Simulation summary

Crystal & Space group & Theory & DOS at the Fermi level [per eV per atom] \\
\hline
Sr2Ga3Ge & Pmm2 & DFT (r2SCAN) & 0.26 \\
SrPd2Pt3 & P6/mmm & DFT (r2SCAN) & 0.59 \\
Sc4GeSe2S & P2/m & DFT (r2SCAN) & 0.38 \\
CePtAl & Pnma & DFT (r2SCAN) & 0.93 \\
ErCu2Si2 & I4/mmm & DFT (r2SCAN) & 0.22 \\
Y3Ru2Ga4 & C2/m & DFT (r2SCAN) & 0.52 \\
HfAuZn2 & Cmcm & DFT (r2SCAN) & 0.39 \\
IrIn & C2/m & DFT (r2SCAN) & 0.49 \\
Pd2InAl & P21 & DFT (r2SCAN) & 0.29 \\
Ti6GaP2 & P-62m & DFT (r2SCAN) & 0.36 \\
Y2Ni2In & Cmmm & DFT (r2SCAN) & 0.53 \\
Ca3In4Sn & Cmcm & DFT (r2SCAN) & 0.36 \\
AgVS2 & P63/mmc & DFT (r2SCAN) & 0.036 \\
Sr6Ca5 & Immm & DFT (r2SCAN) & 1.08 \\
La2Pt3As & Fmmm & DFT (r2SCAN) & 0.28 \\
YZr4Co5 & P4/mmm & DFT (r2SCAN) & 0.45 \\
LaNiCuSn2 & P4/nmm & DFT (r2SCAN) & 0.48 \\
EuCrAmSnO6 & F-43m & r²SCAN+U & 1.00 \\
Mg2In8Sn & C2/m & DFT (r2SCAN) & 0.43 \\
ScNiPt2 & I4/mmm & DFT (r2SCAN) & 0.69 \\
AgGa3 & Pm-3m & DFT (r2SCAN) & 0.41 \\
HfTiAl & P63/mmc & DFT (r2SCAN) & 0.86 \\
CaAuSb & P63mc & DFT (r2SCAN) & 0.024 \\
Sr2MgZn6 & P-3m1 & DFT (r2SCAN) & 0.49 \\
Heusler Ni2MnGe & - & DFT (r2SCAN) & 0.52 \\
AgCuAsS4 & I-4 & DFT (r2SCAN) & 0.61 \\
Th5Pb3 & P63/mcm & DFT (r2SCAN) & 0.63 \\
Sc5Ga2Sn & I4/mcm & DFT (r2SCAN) & 0.66 \\
La4CuAu3 & Pmm2 & DFT (r2SCAN) & 0.64 \\
Ba5In & C2/m & DFT (r2SCAN) & 0.89 \\
AgTiTe3 & P21/m & r²SCAN+rVV10 & 0.35 \\
Y3Ni6Sn5 & Immm & DFT (r2SCAN) & 0.79 \\